DFT results

r²SCAN+rVV10 gives As6Ca8Sr [R-3, no. 148] a ratio of bulk modulus to shear modulus of 1.90, a longitudinal sound velocity of 4.60 km/s, a shear wave velocity of 2.56 km/s, an average sound speed v_avg of 2.85 km/s, a θD of 277 K and an amorphous limit of the lattice thermal conductivity of 0.58 W/(m·K).

DFT-r2SCAN predicts that Fe2GeMn [P4/mmm, no. 123] (remark: metallic, and in good metals electrons carry most of the heat) has a ratio of bulk modulus to shear modulus of 2.11, a longitudinal sound velocity of 5.79 km/s, a shear wave velocity of 3.12 km/s, an average sound speed v_avg of 3.48 km/s, a θD of 450 K and an amorphous limit of the lattice thermal conductivity of 1.3 W/(m·K).

DFT-r2SCAN predicts that FeNi4 [Immm, no. 71] (remark: metallic, and in good metals electrons carry most of the heat) has a ratio of bulk modulus to shear modulus of 2.15, a longitudinal sound velocity of 6.19 km/s, a shear wave velocity of 3.32 km/s, an average sound speed v_avg of 3.70 km/s, a θD of 499 K and an amorphous limit of the lattice thermal conductivity of 1.5 W/(m·K).

r²SCAN+rVV10 predicts that Ba2La2Se5 [Cmce, no. 64] has a ratio of bulk modulus to shear modulus of 2.05, a longitudinal sound velocity of 3.86 km/s, a shear wave velocity of 2.10 km/s, an average sound speed v_avg of 2.34 km/s, a θD of 224 K and an amorphous limit of the lattice thermal conductivity of 0.46 W/(m·K).

DFT-r2SCAN gives CaY2ZrN4 [P2/m] a ratio of bulk modulus to shear modulus of 1.32, a longitudinal sound velocity of 8.01 km/s, a shear wave velocity of 4.91 km/s, an average sound speed v_avg of 5.42 km/s, a θD of 671 K and an amorphous limit of the lattice thermal conductivity of 1.7 W/(m·K).

DFT-r2SCAN gives Hf2Ni2Pd2Sb4Zr [Pm, no. 6] (remark: metallic, and in good metals electrons carry most of the heat) a ratio of bulk modulus to shear modulus of 2.76, a longitudinal sound velocity of 4.20 km/s, a shear wave velocity of 2.07 km/s, an average sound speed v_avg of 2.33 km/s, a θD of 256 K and an amorphous limit of the lattice thermal conductivity of 0.63 W/(m·K).

DFT-r2SCAN gives Cs2Cu3SnF12 [P21/c] a ratio of bulk modulus to shear modulus of 1.74, a longitudinal sound velocity of 3.59 km/s, a shear wave velocity of 2.04 km/s, an average sound speed v_avg of 2.27 km/s, a θD of 266 K and an amorphous limit of the lattice thermal conductivity of 0.66 W/(m·K).

r²SCAN+rVV10 predicts that Nb3SBr7 [P3m1] has a ratio of bulk modulus to shear modulus of 1.68, a longitudinal sound velocity of 3.40 km/s, a shear wave velocity of 1.96 km/s, an average sound speed v_avg of 2.18 km/s, a θD of 221 K and an amorphous limit of the lattice thermal conductivity of 0.47 W/(m·K).

DFT-r2SCAN predicts that CuMoZr2 [P4/mmm, no. 123] (remark: metallic, and in good metals electrons carry most of the heat) has a ratio of bulk modulus to shear modulus of 3.34, a longitudinal sound velocity of 4.84 km/s, a shear wave velocity of 2.24 km/s, an average sound speed v_avg of 2.52 km/s, a θD of 286 K and an amorphous limit of the lattice thermal conductivity of 0.75 W/(m·K).

r²SCAN+rVV10 gives Bi2MnSr [I4/mmm, no. 139] (remark: metallic, and in good metals electrons carry most of the heat) a ratio of bulk modulus to shear modulus of 1.42, a longitudinal sound velocity of 3.11 km/s, a shear wave velocity of 1.87 km/s, an average sound speed v_avg of 2.07 km/s, a θD of 199 K and an amorphous limit of the lattice thermal conductivity of 0.40 W/(m·K).

DFT-r2SCAN predicts that BaO4Tm2 [Pnma, no. 62] has a ratio of bulk modulus to shear modulus of 1.92, a longitudinal sound velocity of 5.18 km/s, a shear wave velocity of 2.87 km/s, an average sound speed v_avg of 3.20 km/s, a θD of 387 K and an amorphous limit of the lattice thermal conductivity of 1.0 W/(m·K).

r²SCAN+rVV10 gives La4C2Cl5 [Immm] (remark: metallic, and in good metals electrons carry most of the heat) a ratio of bulk modulus to shear modulus of 1.81, a longitudinal sound velocity of 4.15 km/s, a shear wave velocity of 2.34 km/s, an average sound speed v_avg of 2.60 km/s, a θD of 267 K and an amorphous limit of the lattice thermal conductivity of 0.58 W/(m·K).

r²SCAN+U gives Ca4MnO5 [I4/m] a ratio of bulk modulus to shear modulus of 1.57, a longitudinal sound velocity of 7.83 km/s, a shear wave velocity of 4.60 km/s, an average sound speed v_avg of 5.10 km/s, a θD of 642 K and an amorphous limit of the lattice thermal conductivity of 1.7 W/(m·K).

DFT-r2SCAN predicts that Ge2InY2 [P4/mbm, no. 127] (remark: metallic, and in good metals electrons carry most of the heat) has a ratio of bulk modulus to shear modulus of 2.09, a longitudinal sound velocity of 4.37 km/s, a shear wave velocity of 2.36 km/s, an average sound speed v_avg of 2.64 km/s, a θD of 277 K and an amorphous limit of the lattice thermal conductivity of 0.63 W/(m·K).

r²SCAN+rVV10 gives Ba3PSb2 [P-62m, no. 189] a ratio of bulk modulus to shear modulus of 2.04, a longitudinal sound velocity of 3.41 km/s, a shear wave velocity of 1.86 km/s, an average sound speed v_avg of 2.07 km/s, a θD of 182 K and an amorphous limit of the lattice thermal conductivity of 0.34 W/(m·K).

DFT-r2SCAN gives S4Se3Y8 [C2/m, no. 12] (remark: metallic, and in good metals electrons carry most of the heat) a ratio of bulk modulus to shear modulus of 1.97, a longitudinal sound velocity of 5.23 km/s, a shear wave velocity of 2.87 km/s, an average sound speed v_avg of 3.20 km/s, a θD of 333 K and an amorphous limit of the lattice thermal conductivity of 0.74 W/(m·K).

DFT-r2SCAN gives TiCoRuAl [F-43m] a ratio of bulk modulus to shear modulus of 1.59, a longitudinal sound velocity of 7.26 km/s, a shear wave velocity of 4.24 km/s, an average sound speed v_avg of 4.71 km/s, a θD of 597 K and an amorphous limit of the lattice thermal conductivity of 1.6 W/(m·K).

DFT-r2SCAN predicts that AlB2Rh5Sc2 [P4/mbm, no. 127] (remark: metallic, and in good metals electrons carry most of the heat) has a ratio of bulk modulus to shear modulus of 1.95, a longitudinal sound velocity of 6.53 km/s, a shear wave velocity of 3.60 km/s, an average sound speed v_avg of 4.02 km/s, a θD of 507 K and an amorphous limit of the lattice thermal conductivity of 1.4 W/(m·K).

DFT-r2SCAN predicts that FeGa2Pt5 [Cmmm, no. 65] (remark: metallic, and in good metals electrons carry most of the heat) has a ratio of bulk modulus to shear modulus of 2.81, a longitudinal sound velocity of 4.44 km/s, a shear wave velocity of 2.18 km/s, an average sound speed v_avg of 2.45 km/s, a θD of 298 K and an amorphous limit of the lattice thermal conductivity of 0.82 W/(m·K).

DFT-r2SCAN predicts that RhGeSe [P21] has a ratio of bulk modulus to shear modulus of 1.68, a longitudinal sound velocity of 5.43 km/s, a shear wave velocity of 3.13 km/s, an average sound speed v_avg of 3.48 km/s, a θD of 396 K and an amorphous limit of the lattice thermal conductivity of 0.95 W/(m·K).

DFT-r2SCAN predicts that CaCuAu4Al2 [R-3m] (remark: metallic, and in good metals electrons carry most of the heat) has a ratio of bulk modulus to shear modulus of 2.93, a longitudinal sound velocity of 3.45 km/s, a shear wave velocity of 1.67 km/s, an average sound speed v_avg of 1.88 km/s, a θD of 212 K and an amorphous limit of the lattice thermal conductivity of 0.54 W/(m·K).

DFT-r2SCAN predicts that AgIn2Ti [P4/mmm, no. 123] (remark: metallic, and in good metals electrons carry most of the heat) has a ratio of bulk modulus to shear modulus of 2.32, a longitudinal sound velocity of 4.17 km/s, a shear wave velocity of 2.18 km/s, an average sound speed v_avg of 2.44 km/s, a θD of 270 K and an amorphous limit of the lattice thermal conductivity of 0.66 W/(m·K).

DFT-r2SCAN predicts that RuS6Ti3 [R-3, no. 148] (remark: metallic, and in good metals electrons carry most of the heat) has a ratio of bulk modulus to shear modulus of 1.43, a longitudinal sound velocity of 6.56 km/s, a shear wave velocity of 3.94 km/s, an average sound speed v_avg of 4.36 km/s, a θD of 504 K and an amorphous limit of the lattice thermal conductivity of 1.2 W/(m·K).

DFT-r2SCAN gives MoO6SeSr [P-1, no. 2] a ratio of bulk modulus to shear modulus of 1.93, a longitudinal sound velocity of 4.58 km/s, a shear wave velocity of 2.53 km/s, an average sound speed v_avg of 2.82 km/s, a θD of 345 K and an amorphous limit of the lattice thermal conductivity of 0.91 W/(m·K).

DFT-r2SCAN gives CoGa3La3Si2 [P-62m, no. 189] (remark: metallic, and in good metals electrons carry most of the heat) a ratio of bulk modulus to shear modulus of 1.98, a longitudinal sound velocity of 4.40 km/s, a shear wave velocity of 2.42 km/s, an average sound speed v_avg of 2.69 km/s, a θD of 288 K and an amorphous limit of the lattice thermal conductivity of 0.66 W/(m·K).

r²SCAN+rVV10 gives C13H9BCl3N [P-1, no. 2] a ratio of bulk modulus to shear modulus of 2.78, a longitudinal sound velocity of 3.41 km/s, a shear wave velocity of 1.68 km/s, an average sound speed v_avg of 1.89 km/s, a θD of 252 K and an amorphous limit of the lattice thermal conductivity of 0.76 W/(m·K).

DFT-r2SCAN predicts that Co2MoRu [P4/mmm, no. 123] (remark: metallic, and in good metals electrons carry most of the heat) has a ratio of bulk modulus to shear modulus of 1.67, a longitudinal sound velocity of 6.16 km/s, a shear wave velocity of 3.56 km/s, an average sound speed v_avg of 3.95 km/s, a θD of 506 K and an amorphous limit of the lattice thermal conductivity of 1.4 W/(m·K).

DFT-r2SCAN predicts that Cs3Cd2F7 [I4/mmm] has a ratio of bulk modulus to shear modulus of 2.55, a longitudinal sound velocity of 3.66 km/s, a shear wave velocity of 1.86 km/s, an average sound speed v_avg of 2.08 km/s, a θD of 229 K and an amorphous limit of the lattice thermal conductivity of 0.56 W/(m·K).

r²SCAN+rVV10 predicts that MnGa2Te3S [P1] has a ratio of bulk modulus to shear modulus of 1.86, a longitudinal sound velocity of 3.47 km/s, a shear wave velocity of 1.94 km/s, an average sound speed v_avg of 2.16 km/s, a θD of 210 K and an amorphous limit of the lattice thermal conductivity of 0.44 W/(m·K).

r²SCAN+U+rVV10 predicts that F2NiO6S2 [P-3, no. 147] has a ratio of bulk modulus to shear modulus of 1.19, a longitudinal sound velocity of 4.21 km/s, a shear wave velocity of 2.65 km/s, an average sound speed v_avg of 2.92 km/s, a θD of 374 K and an amorphous limit of the lattice thermal conductivity of 0.98 W/(m·K).

DFT-r2SCAN gives Au2BaGe2 [P4/nmm, no. 129] (remark: metallic, and in good metals electrons carry most of the heat) a ratio of bulk modulus to shear modulus of 2.40, a longitudinal sound velocity of 3.42 km/s, a shear wave velocity of 1.77 km/s, an average sound speed v_avg of 1.98 km/s, a θD of 208 K and an amorphous limit of the lattice thermal conductivity of 0.48 W/(m·K).

DFT-r2SCAN predicts that AgBa2Ga4Pt3 [P-4m2, no. 115] (remark: metallic, and in good metals electrons carry most of the heat) has a ratio of bulk modulus to shear modulus of 4.90, a longitudinal sound velocity of 3.35 km/s, a shear wave velocity of 1.34 km/s, an average sound speed v_avg of 1.52 km/s, a θD of 163 K and an amorphous limit of the lattice thermal conductivity of 0.43 W/(m·K).